Simulation summary

According to r²SCAN, Mn2Co21B6 in Fm-3m has an electron occupation of the 3d subshell per manganese atom of 5.7, an occupied Mn 3d band center relative to the Fermi level of -2.28 eV, an electron occupation of the 3d subshell per cobalt atom of 7.8, an occupied Co 3d band center relative to the Fermi level of -2.58 eV, an electron occupation of the 2p subshell per boron atom of 2.9 and an occupied B 2p band center relative to the Fermi level of -4.78 eV.
According to r²SCAN, Cu6Ge in R-3m has a cell volume per atom of 12.0 A^3/atom.
According to r2SCAN with HSE06 band edges, Tb_Na in NaLaGa4S8 in Fddd (at the chemical potential limit most favorable to the defect) (remark: further charges may be stable) has a defect formation energy of the +2 charge state for EF at the valence band edge of -3.16 eV.
At the r²SCAN level, Sc5Ga2Te in I4/mcm shows a TC of 297 K, a molecular-field ordering temperature of 393 K, a Curie–Weiss temperature of 391 K and a magnon band width of 535 meV.
At the r²SCAN level, Bi2FeCrO6(01-12) in R3 shows an E_surf of 0.75 J/m^2.
According to optB86b-vdW, NbPd3Zn2 in P4/mmm (remark: doubtful: it includes the strain energy of another functional's geometry) has a formation energy per atom of -0.49 eV atom⁻¹.
At the r2SCAN+rVV10 level, BaAcInS4 in P21/m shows a Vzz(Ba) of -5.82 ×10²¹ V/m², an asymmetry parameter η of the Ba EFG tensor of 0.33, a size of the Ba NMR quadrupolar coupling CQ of 33.2 MHz, a maximum barium nuclear quadrupole resonance (NQR) frequency of 16.9 MHz, a Vzz(In) of -4.67 ×10²¹ V/m² and an asymmetry parameter η of the In EFG tensor of 0.33.
According to r²SCAN, LaCoSn in P4/nmm has a G of 34 GPa and a tensile modulus of 85 GPa.
According to r2SCAN+rVV10 shifted to the HSE06 gap, C17H13BrN4O2 in P-1 has a real part of the refractive index at 589 nm with the electric field 42° off the b axis of 1.61, a RI at 589 nm (vibration direction 48° from a) of 1.96 and a n at 589 nm along the indicatrix axis 35° from the crystallographic c axis of 2.32.
At the r²SCAN level, NaAg2Zn3 in P6/mmm shows a net magnetization of 0.00 μ_B/atom.
According to r2SCAN+rVV10, FrFeP in C2/m has a cell volume per atom of 32.0 A^3/atom.
According to RPA@r2SCAN, MgAg2GeO4 in I-4 has a formation energy per atom of -1.53 eV atom⁻¹.
At the r²SCAN level, ScPtAl in Pnma shows an average QTAIM atomic volume of Sc of 11.0 Å³, an average QTAIM atomic volume of Pt of 33.6 Å³ and an average QTAIM atomic volume of Al of 7.8 Å³.
According to r²SCAN, ZrRh6Ge4 in P-6m2 has an interband contribution to ε2 at 0.5 eV of 44, an interband contribution to ε2 at 0.75 eV of 44, an interband contribution to ε2 at 1 eV of 33, an interband contribution to ε2 at 1.25 eV of 30, an interband contribution to ε2 at 1.5 eV of 24 and an interband contribution to ε2 at 2 eV of 22.
According to r²SCAN, Sc2Mn3Al in C2 has an elastic constant C44 of 59.1 GPa, an elastic constant C55 of 58.8 GPa, an elastic constant C66 of 63.1 GPa, an elastic constant C15 of -8.7 GPa, an elastic constant C25 of 9.3 GPa and an elastic constant C35 of -0.1 GPa.
According to r2SCAN+SOC, Li9NS3 in Pm-3m has a SOC-induced split-off energy of the valence band of 0.029 eV, a spin-splitting energy ΔE (VB) of 0.00 meV, a spin-splitting parameter α of the valence band of 0.00 eV Å, a SOC-induced conduction-band spin splitting of 0.00 meV and a spin-splitting coefficient αCB of 0.00 eV Å.
According to r2SCAN+U, NiV3(PO4)6 in P1 has a CBM effective mass of 1.70 m₀.
At the SevenNet-l3i5 (machine-learned potential) level, Ba3InO4F in I4/mcm shows a bulk modulus K of 68 GPa.
At the r²SCAN level, Fr2NaRuF6 in Fm-3m shows a CBM effective mass of 20.00 m₀.
At the r2SCAN+U level, BiCo2F9 in C2 shows a per cent change in a-axis length for a unit-cell volume change of 1 per cent of 0.56, a Δb/b (%) per 1% ΔV/V of 0.47 and a percent change in lattice parameter c per 1% change in volume of -0.03.
According to r2SCAN+rVV10, Sr4ZrN4 in P-1 has a G of 33 GPa and a tensile modulus of 86 GPa.
According to r²SCAN, Zn2SeS in P-4m2 has an average QTAIM atomic volume of Zn of 13.9 Å³, an average QTAIM atomic volume of Se of 29.9 Å³ and an average QTAIM atomic volume of S of 26.8 Å³.
At the r²SCAN level, Y2AuGa3 in P3m1 shows an interband contribution to ε2 at 0.5 eV of 10, an interband contribution to ε2 at 0.75 eV of 15, an interband contribution to ε2 at 1 eV of 22, an interband contribution to ε2 at 1.25 eV of 35, an interband contribution to ε2 at 1.5 eV of 29 and an interband contribution to ε2 at 2 eV of 33.
According to vdW-DF, SrHg2InBi in C2/m ((010)-plane biaxial strain: +1%) has a cell volume per atom of 32.1 A^3/atom.